Computed values

PBEsol predicts that Rb2Cu2STe in Amm2 (-3% uniaxial strain along [010]) has an elastic strain energy of 2.262 meV atom⁻¹ and a uniaxial stress (+ tensile, − compressive) of -0.564 GPa.

r2SCAN predicts that Sr2YBiO6 in Pn-3 has a ρ of 6.29 g cm⁻³.

r2SCAN gives SrAg2RhF8 in P2/m a magnetic moment of 0.08 μ_B/atom.

r2SCAN+rVV10 gives Cs6Au3ClF2 in C2/m a cesium 5p occupation number per atom of 6.0, a centroid of the occupied Cs 5p PDOS (E_VBM = 0) of -8.64 eV, a gold 5d occupation number per atom of 9.9, a centroid of the occupied Au 5d PDOS (E_VBM = 0) of -2.20 eV, a chlorine 3p occupation number per atom of 5.8 and a centroid of the occupied Cl 3p PDOS (E_VBM = 0) of -3.12 eV.

r2SCAN predicts that Ga3Sn in I4/mmm has a ρλ product along the least favorable axis of 6.59 ×10⁻¹⁶ Ω m².

r2SCAN predicts that Eu3Pt7B2 in R-3m has a magnetic moment of 1.73 μ_B/atom.

r2SCAN+rVV10 predicts that CuAu(101) on N-ended Ta2N(0001) (ε-Fe2N structure) has a work of interfacial separation per unit area of 1.74 J/m^2, a work of adhesion (capped at twice the metal surface energy) of 1.74 J/m^2, a θc of 76 degrees and a separation between the metal and substrate slabs of 1.73 Å.

r2SCAN+SOC gives electrons in CuPt-ordered InGaP2 in R3m a maximum PF/τ at 300 K with a Seebeck coefficient of at least 100 μV/K in magnitude of 1.4 ×10¹⁰ W/(m K² s) and a maximum PF/τ at 600 K with a Seebeck coefficient of at least 100 μV/K in magnitude of 5.2 ×10¹⁰ W/(m K² s).

r2SCAN+rVV10 predicts that KBeAlAs2 in I-4m2 has a G of 25 GPa and a Young modulus of 61 GPa.

r2SCAN predicts that Al and Ga on each other's sites in GaAl2As3 in Cc (charge: 0) has an energy cost of swapping two nearby atoms of -0.01 eV.

r2SCAN predicts that NdCoH6 in R-3m has a formation energy per atom of -0.42 eV per atom.

r2SCAN gives TiCoB in Cmcm a maximum local magnetic moment of 1.80 Bohr magnetons, a μ0M of 0.59 T, an absolute spin polarisation at the Fermi level of 8 % and an energy of the lowest non-ferromagnetic order relative to the ferromagnetic state of 6.7 meV per magnetic atom.

r2SCAN gives Sr2ErRuO6 in P21/c an rms displacement of Sr along the a axis at 298 K of 0.086 Å, an rms displacement of Sr along the b axis at 298 K of 0.089 Å, a root-mean-square displacement of strontium along the c axis at 298 K of 0.087 Å, an rms displacement of Er along the a axis at 298 K of 0.060 Å, an rms displacement of Er along the b axis at 298 K of 0.060 Å and a root-mean-square displacement of erbium along the c axis at 298 K of 0.061 Å.

HSE06 gives In2BiSe in R-3m a Fermi velocity averaged over the Fermi surface of 11.24 10⁵ m/s.

r2SCAN+rVV10 gives Rb2MnS2 in Ibam a mean Bader effective charge QB of Rb of 0.79 e, a mean Bader effective charge QB of Mn of 1.12 e and a mean Bader effective charge QB of S of -1.35 e.

HSE06 gives Vac_Si^0 (site 5 of 5) in SnSi11 in P31m (36-atom supercell) (remark: doubtful) a net μ_spin per cell of 0.500 Bohr magnetons and a largest on-site spin moment of 0.147 Bohr magnetons.

r2SCAN+rVV10 predicts that C15H15ClN2O3 in P-1 has a mean atomic volume of 9.5 Å3/atom.

HSE06 gives a (001) film of NiCu3 (thickness ≈ 13 Å, indexed as {10-10} in the underlying hexagonal cell, Fe substituted for the outermost Cu) a magnetic moment of 0.64 μ_B/atom.

r2SCAN with HSE06 band edges predicts that Nb on Hf's site in Y2Hf2O5Se2 in I4/mmm (remark: further charges may be stable) has a trap level Et − Ev (0/-1) of 2.47 eV.

PET-OMAD-S (machine-learned potential) gives Hg_Au (site 1 of 4) in Mg2Au9Zn in P4/mmm (1/18 substitution) a ΔE_sub of 0.41 eV.

r2SCAN+rVV10 predicts that the ZrN(100)/AlGaN2(010) [wurtzite (10-10)] interface has a shortest interatomic distance across the interface of 2.23 Å and an interfacial dipole energy of -2.11 eV.

r2SCAN+rVV10 predicts that CsRbKAuPb3Sn(1 0 2) surface in Pmn2_1 (remark: may be polar) has a surface formation energy of 0.34 J/m^2.

r2SCAN+rVV10 gives Sn4SbTe2Se in P2/m an average Bader volume of Sn of 25.0 Å³, an average Bader volume of Sb of 32.7 Å³, an average Bader volume of Te of 36.0 Å³ and an average Bader volume of Se of 30.2 Å³.

PBEsol gives H_O (5-fold site) in Ca2ZrO4 in Pbam (1/16 substitution) (remark: doubtful) a net μ_spin per cell of 0.385 Bohr magnetons and a largest on-site spin moment of 0.058 Bohr magnetons.